First-principles data

## 3R-MoS2 [R3m], free-standing 2D crystal, 1L
PET-OMat-S+D3(BJ) (machine-learned potential) results
cleavage energy: 0.48 J m-2

## orthorhombic TiVSi4 (010) [Amm2], 3.5 Å thin film
BLYP results
electron work function: 3.98 eV

## orthorhombic La3Pt [Pnma]
r2SCAN results
formation energy: -0.69 eV atom⁻¹

## hexagonal Zr2RuC [P6_3/mmc]
RPBE results
density of states within about 0.2 eV of the Fermi energy: 0.678 states/eV per atom

## orthorhombic Re2O5 [Cmmm]
r2SCAN results
formation energy: -1.63 eV atom⁻¹

## rhombohedral GaLaO3, +2.4% biaxial strain in (0001), no Poisson relaxation
PBE results
E(ε) − E(0): 16.69 meV atom⁻¹
average in-plane stress (tensile positive): 8.704 GPa

## BaAlSi [P-6m2]
PBEsol with the coupling to phonons results
electronic specific heat coefficient γ: 6.48 mJ/(mol K²)

## orthorhombic Y2RuRhGa2 [Pmn2_1]
PBE results
net magnetization: 0.00 μB/atom

## NaSr2NI2 [P-3m1]
r2SCAN results
formation energy: -1.33 eV atom⁻¹

## ilmenite-type MnGeO3 [R-3]
PBEsol+DMFT at 600 K, paramagnetic results
largest equal-time local moment along one axis in DMFT: 4.87 μ_B
DMFT long-time local moment along one axis in the paramagnetic state, maximum over sites: 4.9 μ_B
paramagnetic DFT+DMFT gap: 3.8 eV

## Sc3Be2Si4 [P-62m]
r2SCAN results
atomic volume: 15.5 Å3/atom

## B2 RhGa [Pm-3m]
r2SCAN results
300 K resistivity of 8-nm-wide square nanowires calculated with the r²SCAN functional: 38.3 micro-ohm cm